1. intermetallic HfNbSn (#64): r2SCAN conventional cell volume 500.4 Å³, number of formula units Z 8
2. intermetallic MgCu3 (#65): PBE conventional cell volume (8 atoms) 108.8 Å³
3. strontium vanadium zinc fluoride SrVZnF6 (#149): PBEsol conventional cell volume (Z = 1) 128.9 Å³
4. Cd1 Cu1 O6 Se2 (#14): revTPSS conventional cell volume 579.2 Å³, number of atoms in the cell 40
5. intermetallic GdGa2 (#191): r2SCAN conventional cell volume 63.81 Å³, number of atoms in the cell 3
6. Cd1 Ga1 N1 O1 (#29): r2SCAN+rVV10 conventional cell volume (16 atoms) 213.3 Å³
7. H1 I3 K4 (#221): PET-OMAD-S (machine-learned potential) conventional cell volume (Z = 1) 321.8 Å³, volume per atom 40.22 Å³
8. intermetallic BaTi5Al3 (#11): r2SCAN conventional cell volume (18 atoms) 390.1 Å³
9. CsKMn2F6 (P4/mmm): PBE+U conventional cell volume 161.8 Å³, number of formula units Z 1, volume per atom 16.18 Å³
10. lanthanum indium carbide La9In3C2 (#164): r2SCAN conventional cell volume 421.1 Å³, number of formula units Z 1
11. As3 B1 Ga3 N1 (#8): PBEsol conventional cell volume 279.0 Å³, number of atoms in the cell 16
12. β-InSe (P63/mmc): MACE-MPA-0+D3(BJ) (machine-learned potential) conventional cell volume 242.8 Å³, number of formula units Z 4
13. intermetallic Co2Pd5Ni5 (#12): SevenNet-0 (machine-learned potential) conventional cell volume 311.6 Å³, number of atoms in the cell 24
14. strontium aluminum arsenide SrAl2As2 (#194): PBEsol+D3 conventional cell volume (Z = 2) 240.2 Å³, volume per atom 24.02 Å³
15. Ba1 Cs1 H1 O1 (#216): r2SCAN conventional cell volume (Z = 16) 1657 Å³
16. H2 Sr2 Te1 (#139): PBEsol conventional cell volume (Z = 2) 216.6 Å³
17. K4CuAlF8 (C2/m): PBEsol conventional cell volume (Z = 2) 435.8 Å³, volume per atom 15.57 Å³
18. CoNiSnSb (Pmma): r2SCAN conventional cell volume (Z = 2) 134.5 Å³, volume per atom 16.81 Å³
19. ordered Sn0.5Si0.5O2 (#109): rigid-ion Morse (force field) conventional cell volume (24 atoms) 245.0 Å³
20. strontium molybdenum vanadium oxide Sr5MoV4O15 (#12): PBE+U conventional cell volume 620.0 Å³, number of formula units Z 2, volume per atom 12.40 Å³
21. CsSrSb (P4/nmm): LDA conventional cell volume (Z = 2) 262.3 Å³
22. Li6 N8 Nb1 Sr4 Ta1 (#5): PBEsol conventional cell volume 559.5 Å³, number of formula units Z 2
23. CaWO4 (I41/a): r2SCAN conventional cell volume 311.8 Å³, number of formula units Z 4, volume per atom 12.99 Å³
24. calcium aluminum zirconium oxide CaAl2ZrO6 (#121): PBE conventional cell volume (20 atoms) 201.0 Å³